hexagonal Cu<sub>2</sub>P<sub>2</sub>Ti (P6<sub>3</sub>/mmc)
functional: DFT-r2SCAN
absolute value of the nuclear quadrupole coupling constant of copper: 2.40 MHz
highest-frequency Cu NQR line: 1.20 MHz
V<sub>zz</sub>(P): 3.47 ×10²¹ V/m²
(V<sub>xx</sub> − V<sub>yy</sub>)/V<sub>zz</sub> at the P site: 0.00

MgCu2P4 (Fddd)
functional: DFT-r2SCAN
absolute value of the nuclear quadrupole coupling constant of copper: 13.9 MHz
highest-frequency Cu NQR line: 6.95 MHz
V<sub>zz</sub>(P): -9.15 ×10²¹ V/m²
(V<sub>xx</sub> − V<sub>yy</sub>)/V<sub>zz</sub> at the P site: 0.91

hexagonal Al<sub>3</sub>Sc<sub>5</sub>Sr (P6<sub>3</sub>/mcm)
functional: DFT-r2SCAN
absolute value of the nuclear quadrupole coupling constant of aluminum: 3.90 MHz
highest-frequency Al NQR line: 1.07 MHz

hexagonal Co<sub>3</sub>GaZr<sub>2</sub> (P6<sub>3</sub>/mmc)
functional: DFT-r2SCAN
absolute value of the nuclear quadrupole coupling constant of cobalt: 21.4 MHz
highest-frequency Co NQR line: 4.20 MHz
V<sub>zz</sub>(Ga): -0.13 ×10²¹ V/m²
(V<sub>xx</sub> − V<sub>yy</sub>)/V<sub>zz</sub> at the Ga site: 0.00
absolute value of the nuclear quadrupole coupling constant of gallium: 0.544 MHz
highest-frequency Ga NQR line: 0.272 MHz

orthorhombic CrKO<sub>4</sub>Sr (Pnma)
functional: r2SCAN+U
absolute value of the nuclear quadrupole coupling constant of strontium: 48.0 MHz
highest-frequency Sr NQR line: 7.46 MHz
V<sub>zz</sub>(Cr): 9.49 ×10²¹ V/m²
(V<sub>xx</sub> − V<sub>yy</sub>)/V<sub>zz</sub> at the Cr site: 0.13
absolute value of the nuclear quadrupole coupling constant of chromium: 34.4 MHz
highest-frequency Cr NQR line: 17.3 MHz

rhombohedral Br<sub>8</sub>Ca<sub>3</sub>Ge (R-3m)
functional: r2SCAN+rVV10
absolute value of the nuclear quadrupole coupling constant of germanium: 2.69 MHz
highest-frequency Ge NQR line: 0.448 MHz

tetragonal GaScSr (P4/nmm)
functional: DFT-r2SCAN
absolute value of the nuclear quadrupole coupling constant of scandium: 12.1 MHz
highest-frequency Sc NQR line: 2.60 MHz
V<sub>zz</sub>(Ga): -4.57 ×10²¹ V/m²
(V<sub>xx</sub> − V<sub>yy</sub>)/V<sub>zz</sub> at the Ga site: 0.00
absolute value of the nuclear quadrupole coupling constant of gallium: 18.9 MHz
highest-frequency Ga NQR line: 9.46 MHz

LiCe2NiS5 (Cmc21)
functional: DFT-r2SCAN
absolute value of the nuclear quadrupole coupling constant of nickel: 17.2 MHz
highest-frequency Ni NQR line: 9.88 MHz

rhombohedral BaIn<sub>2</sub>Sn<sub>9</sub> (R-3m)
functional: DFT-r2SCAN
absolute value of the nuclear quadrupole coupling constant of indium: 117 MHz
highest-frequency In NQR line: 19.5 MHz

monoclinic Ge<sub>2</sub>Pd<sub>8</sub>Sb (C2/m)
functional: DFT-r2SCAN
absolute value of the nuclear quadrupole coupling constant of antimony: 133 MHz
highest-frequency Sb NQR line: 36.8 MHz

trigonal Cl<sub>6</sub>Cs<sub>2</sub>IrLi (P-3m1)
functional: r2SCAN+rVV10
absolute value of the nuclear quadrupole coupling constant of lithium: 0.022 MHz
highest-frequency Li NQR line: 0.011 MHz
V<sub>zz</sub>(Cl): 18.9 ×10²¹ V/m²
(V<sub>xx</sub> − V<sub>yy</sub>)/V<sub>zz</sub> at the Cl site: 0.13
absolute value of the nuclear quadrupole coupling constant of chlorine: 37.4 MHz
highest-frequency Cl NQR line: 18.7 MHz

monoclinic C<sub>13</sub>H<sub>14</sub>BrNO<sub>4</sub> (C2)
functional: r2SCAN+rVV10
absolute value of the nuclear quadrupole coupling constant of bromine: 551 MHz
highest-frequency Br NQR line: 276 MHz

monoclinic CsI<sub>3</sub>In<sub>2</sub> (C2/c)
functional: r2SCAN+rVV10
absolute value of the nuclear quadrupole coupling constant of indium: 28.9 MHz
highest-frequency In NQR line: 4.81 MHz

monoclinic C<sub>5</sub>H<sub>7</sub>NO<sub>5</sub>S (P2<sub>1</sub>/c)
functional: r2SCAN+rVV10
absolute value of the nuclear quadrupole coupling constant of sulfur: 8.06 MHz
highest-frequency S NQR line: 4.16 MHz

Li4AlSbO6 (C2)
functional: DFT-r2SCAN
absolute value of the nuclear quadrupole coupling constant of antimony: 38.3 MHz
highest-frequency Sb NQR line: 10.6 MHz

monoclinic LiCrP<sub>2</sub>O<sub>7</sub> (lithium chromium pyrophosphate) (P2<sub>1</sub>)
functional: r2SCAN+U
absolute value of the nuclear quadrupole coupling constant of chromium: 4.61 MHz
highest-frequency Cr NQR line: 2.47 MHz